Simulation summary

At the r²SCAN+rVV10 level, LaAg3(CN)6·3H2O (space group P63/mcm) shows an average self-force constant of Ag of 131 N/m, an average self-force constant of La of 215 N/m, an average self-force constant of C of 687 N/m, an average self-force constant of O of 581 N/m, an average self-force constant of N of 641 N/m and an average self-force constant of H of 272 N/m.

According to r²SCAN+rVV10, (C8H14N2)Br2 (space group P-1) has an average self-force constant of C of 795 N/m, an average self-force constant of H of 236 N/m, an average self-force constant of N of 931 N/m and an average self-force constant of Br of 35 N/m.

According to DFT-r2SCAN, BaNb$_4$O$_6$ (space group P4/mmm, tetragonal) has an average self-force constant of Ba of 87 N/m, an average self-force constant of Nb of 304 N/m and an average self-force constant of O of 184 N/m.

At the DFT-r2SCAN level, AlCr$_3$VS$_8$ (space group R3m, rhombohedral) shows an average self-force constant of Al of 187 N/m, an average self-force constant of Cr of 186 N/m, an average self-force constant of V of 181 N/m and an average self-force constant of S of 155 N/m.

At the r²SCAN+rVV10 level, ThTe$_2$I$_2$ (space group C2/m, monoclinic) shows an average self-force constant of Th of 158 N/m, an average self-force constant of Te of 92 N/m and an average self-force constant of I of 58 N/m.

According to DFT-r2SCAN, SmRuAsO (space group P4/nmm, tetragonal) has an average self-force constant of Sm of 177 N/m, an average self-force constant of Ru of 236 N/m, an average self-force constant of As of 207 N/m and an average self-force constant of O of 162 N/m.

According to DFT-r2SCAN, BaSr2O3 (space group Immm) has an average self-force constant of Ba of 104 N/m, an average self-force constant of Sr of 108 N/m and an average self-force constant of O of 76 N/m.

At the DFT-r2SCAN level, Ir$_2$O$_2$F$_3$ (space group C2/c, monoclinic) shows an average self-force constant of Ir of 614 N/m, an average self-force constant of O of 321 N/m and an average self-force constant of F of 161 N/m.